First-principles data

We ran r2SCAN on Cu6SiZn (P-6m2) and found that its wavelength (dip in reflectance) is 440 nm and its reflectance (dip in reflectance) is 48 %.
We ran r2SCAN on Al3CoCuHf3Ir (P-6) and found that its nearest neighbours (Cu–Al) is 2.47 Å, its nearest neighbours (Hf–Co) is 2.67 Å and its nearest neighbours (Ir–Al) is 2.68 Å.
When a (0 1 0)-oriented surface of As2Ca2Cd (Cm) is calculated with r2SCAN+rVV10, the surface energy is 1.13 J/m2.
When Y2Au5Al8Si2 (Cmmm) is calculated with r2SCAN, the permittivity at 633 nm (ε1) is -5.0 and the permittivity at 633 nm (ε2) is 9.4.
When RbH3As4O12 (P1) is calculated with r2SCAN shifted to the HSE06 gap, the refractive index at long wavelengths is 1.68, the electronic permittivity is 2.81, the refractive index at 589 nm is 1.70, the birefringence at long wavelengths is 0.033, the birefringence at 589 nm is 0.032 and the Abbe number is 52.
We ran r2SCAN on K5NaO3 (C2/m) and found that its electron density of states mass is 0.42 m_e, its effective density of conduction states at 300 K is 6.9e+18 per cm³, its distance to the next conduction band is 1.91 eV, its hole mass is 8.0 m_e, its hole density of states mass is 15 m_e and its effective density of valence states at 300 K is 1.4e+21 per cm³.
When S8V9 (P1) is calculated with HSE06, the electronic permittivity is 15.8, the refractive index is 3.98, the birefringence is 1.840, the reflectance below the gap is 0.358 and the electronic polarisability is 55.7 Å³ per formula unit.
We ran r2SCAN+rVV10 on the ThS2(011) [Pnma]/Ba3W2O9(01-12) [R-3c] interface and found that its work of separation is 0.81 J/m², its shortest distance across is 2.38 Å and its interface dipole is 1.49 eV.
We ran r2SCAN on Hf6O13Rb2 (C2/m) and found that its field gradient Vzz (Rb) is 5.67 ×10²¹ V/m², its field gradient's asymmetry (Rb) is 0.36, its quadrupole coupling size (Rb) is 18.3 MHz and its highest NQR line (Rb) is 9.35 MHz.
When FI2Pu (R3m) is calculated with r2SCAN+rVV10, the effective density of valence states at 300 K is 1.4e+20 per cm³, the distance to the next valence band of its spin is 0.19 eV and the distance to the valence top of the other spin is 1.00 eV.
When I-42d CuPN2(100) on R-3m KNdTe2(0001) is calculated with r2SCAN+rVV10 with HSE06 band edges (remark: 4f levels left out), the valence offset (film less substrate) is -1.21 eV and the conduction offset (film less substrate) is 0.491 eV.
We ran r2SCAN on LaPd7 (Fm-3m) and found that its wavelength (dip in reflectance) is 440 nm and its reflectance (dip in reflectance) is 40 %.